First-principles data

tetragonal Co2TiSi2 [I4/mmm] by r2SCAN meta-GGA -> unit cell volume (10 atoms) 125.6 Å³
orthorhombic MgCoCuZn [Pmmm] by r2SCAN meta-GGA (remark: doubtful: a missing or small moment may come from starting with too little spin, or none) -> unit cell volume (Z = 1) 51.09 Å³, volume per atom 12.77 Å³
monoclinic Ti4V2C3As3 [C2/c] by r2SCAN meta-GGA -> unit-cell volume 611.0 Å³, number of atoms in the cell 48
rhombohedral Zr3S2Te4 [R3] by rev-vdW-DF2 -> unit cell volume (hexagonal axes) 754.1 Å³, number of atoms in the cell 27
tetragonal Al3PAs2 [I-4m2] by TPSS -> cell volume V 268.2 Å³, number of atoms in the cell 12, volume per atom 22.35 Å³
orthorhombic Ca2Ag4Al5 [Immm] by r2SCAN meta-GGA -> cell volume 445.9 Å³, number of atoms in the cell 22
orthorhombic LuZn2 [Imma] by r2SCAN meta-GGA -> unit cell volume (Z = 4) 222.0 Å³
Hg3SeTe2 [C2] by PET-OMAD-S (machine-learned potential) -> volume of the unit cell (Z = 2) 341.4 Å³
hexagonal Ta2Mn3Au [P6_3/mmc] by HSE06 hybrid DFT -> cell volume V (12 atoms) 167.5 Å³
orthorhombic NiPdF4 [Cmmm] by r²SCAN+U -> unit-cell volume (Z = 2) 151.0 Å³
In4Hf2SiO12 [P1] by PET-MAD-S 1.6 (machine-learned potential) -> volume of the unit cell 222.2 Å³, number of atoms in the cell 19
LaAg3Al2 [P6/mmm] by GAM -> volume of the unit cell 125.7 Å³, number of atoms in the cell 6
orthorhombic Li2ZnB2O5 [C222_1] by r2SCAN meta-GGA -> conventional cell volume (Z = 4) 320.4 Å³
orthorhombic ZrAs2 [Pnma] by DFT-LDA -> volume of the conventional unit cell 220.1 Å³, number of atoms in the cell 12
rhombohedral YCu3Te3 [R-3] by r2SCAN meta-GGA -> unit cell volume (hexagonal axes, 42 atoms) 1003 Å³
triclinic V7S15 [P-1] by r²SCAN+rVV10 -> volume of the unit cell (44 atoms) 814.9 Å³
orthorhombic ScTe5 [Cmcm] by r²SCAN+rVV10 -> unit-cell volume (Z = 4) 805.2 Å³, volume per atom 33.55 Å³
Cu4Al3 [R3] by r2SCAN meta-GGA -> volume of the unit cell (hexagonal axes, Z = 3) 268.7 Å³
Mg7Sc14Ti2Te28Se4 [Cm] by r²SCAN+rVV10 -> volume of the unit cell 3338 Å³, number of formula units Z 2
triclinic GePb2Si2C4Sn [P1] by DFT (PBEsol) -> volume of the conventional unit cell (10 atoms) 160.4 Å³
cubic K2NaSb [F-43m] by DFT-LDA -> conventional cell volume 481.9 Å³, number of atoms in the cell 16
orthorhombic WCoNi2 [Cmcm] by r2SCAN meta-GGA -> conventional cell volume 185.0 Å³, number of formula units Z 4
trigonal MgCdHg2Te4 [P3m1] by r2SCAN meta-GGA -> volume of the unit cell 561.1 Å³, number of atoms in the cell 16
tetragonal SrCaCu2O4 [P4/mmm] by SevenNet-l3i5 (machine-learned potential) -> unit cell volume (8 atoms) 102.3 Å³
trigonal Rh3Si2 [P-3m1] by MACE-MPA-0 (machine-learned potential) -> volume of the conventional unit cell 70.54 Å³, number of atoms in the cell 5, volume per atom 14.11 Å³
rhombohedral MgHg6Te7 [R3m] by r2SCAN meta-GGA -> unit cell volume (hexagonal axes) 1483 Å³, number of formula units Z 3
trigonal RhNi2Te6 [P-31m] by PET-OMat-S (machine-learned potential) -> cell volume V 214.4 Å³, number of formula units Z 1
Cu3AgBr4 [Pm-3m] by r2SCAN meta-GGA -> cell volume (Z = 1) 165.2 Å³
cubic MgCdAg2 [Fm-3m] by vdW-DF-cx -> unit cell volume 291.2 Å³, number of formula units Z 4
orthorhombic PtAg [Pmmn] by DFT (PBEsol) -> unit cell volume 63.06 Å³, number of formula units Z 2
monoclinic Pd3Au2Ga2 [C2/m] by DFT (PBEsol) -> volume of the unit cell 218.8 Å³, number of formula units Z 2, volume per atom 15.63 Å³
tetragonal HfTi3N2 [P4mm] by r²SCAN+SOC -> unit cell volume 78.10 Å³, number of formula units Z 1